Simulation summary

At the r2SCAN level, Au2RhIn (space group P4/mmm, No. 123) shows a C11 of 218 GPa, a C12 of 144 GPa, a C13 of 130 GPa, a C33 of 212 GPa, a C44 of 63.9 GPa and a C66 of 67.8 GPa.
At the r2SCAN level, CuUO4 (space group P21/c) shows a C44 of 61.4 GPa, a C55 of 32.4 GPa, a C66 of 108 GPa, a C15 of 14.4 GPa, a C25 of -20.9 GPa and a C35 of 0.0 GPa.
According to r2SCAN, ZnBeO2 (space group I-42d, No. 122) has a C11 of 279 GPa, a C12 of 149 GPa, a C13 of 148 GPa, a C33 of 215 GPa, a C44 of 127 GPa and a C66 of 119 GPa.
According to r2SCAN, CuAuIn2S4 (space group Fmm2, No. 42) has a C11 of 133 GPa, a C12 of 25.8 GPa, a C13 of 46.2 GPa, a C22 of 75.0 GPa, a C23 of 39.5 GPa and a C33 of 67.8 GPa.
At the r2SCAN level, CuHPO3·2H2O (space group P212121, No. 19) shows a C44 of 19.9 GPa, a C55 of 26.3 GPa and a C66 of 33.5 GPa.
According to r2SCAN+rVV10 and r2SCAN, MgHgSe2 (space group Pna21) has a C11 of 71.5 GPa, a C12 of 44.1 GPa, a C13 of 37.8 GPa, a C22 of 70.1 GPa, a C23 of 37.4 GPa and a C33 of 83.7 GPa.
At the r2SCAN level, HgZn3O4 (space group Pmn21, No. 31) shows a C11 of 173 GPa, a C12 of 117 GPa, a C13 of 107 GPa, a C22 of 172 GPa, a C23 of 107 GPa and a C33 of 196 GPa.
According to r2SCAN, La2SnF8 (space group C2/m) has a C44 of 49.8 GPa, a C55 of 29.4 GPa, a C66 of 33.8 GPa, a C15 of -27.4 GPa, a C25 of 0.2 GPa and a C35 of -2.1 GPa.